formula & space group & method & remark & result \\
\hline
amorphous Fe67P18B15 & - & r2SCAN & a learned potential made the glass & ρ 6.87 g/cm3 \\
V3W13SnSb & I4mm & r2SCAN & - & mass density 15.59 g/cm3; E_hull (compound itself excluded from the hull) 60 meV atom⁻¹; cohesive energy 6.88 eV per atom; electronic density of states at the Fermi level N(E_F) 0.40 per eV per atom \\
Al2BiSb & R3m & r2SCAN+rVV10 & - & mass density 5.24 g/cm3; E_hull (compound itself excluded from the hull) 17 meV atom⁻¹; cohesive energy 3.31 eV per atom \\
ScIn3O3 & P-31m, No. 162 & r2SCAN & - & mass density 5.88 g/cm3; E_hull (compound itself excluded from the hull) 245 meV atom⁻¹; cohesive energy 4.62 eV per atom \\
Sr2Cu4BiSb3 & P-4m2, No. 115 & r2SCAN & - & mass density 7.25 g/cm3 \\
ordered In0.5Ga0.25Al0.25As & I-4, No. 82 & r2SCAN & - & mass density 5.11 g/cm3; E_hull (compound itself excluded from the hull) 7 meV atom⁻¹; cohesive energy 3.30 eV per atom \\
ordered In0.5Ga0.5Te & Pbca, No. 61 & r2SCAN & - & mass density 5.27 g/cm3; E_hull (compound itself excluded from the hull) 12 meV atom⁻¹; cohesive energy 2.90 eV per atom \\
K2SO3 (potassium sulfite) & P-3m1, No. 164 & r2SCAN & - & mass density 2.47 g/cm3; E_hull (compound itself excluded from the hull) 86 meV atom⁻¹; cohesive energy 4.06 eV per atom \\
CuIn2SnBi & P3m1, No. 156 & r2SCAN & - & mass density 8.029 g/cm3; average nearest-neighbor distance 2.773 angstrom; lattice parameter a 4.360 angstrom; c 7.800 angstrom; average of the 7 shortest interatomic distances from the Cu site 2.753 angstrom \\
amorphous Hf64Si36 oxide & - & r2SCAN+rVV10 & a learned potential made the glass & ρ 6.79 g/cm3 \\
SrSn2 & P-3m1, No. 164 & r2SCAN & - & mass density 5.43 g/cm3; E_hull (compound itself excluded from the hull) 12 meV atom⁻¹; cohesive energy 3.36 eV per atom; electronic density of states at the Fermi level N(E_F) 0.09 per eV per atom \\
Mn4IrAl & Amm2, No. 38 & r2SCAN & - & mass density 8.68 g/cm3; E_hull (compound itself excluded from the hull) 37 meV atom⁻¹; cohesive energy 4.29 eV per atom; electronic density of states at the Fermi level N(E_F) 0.50 per eV per atom \\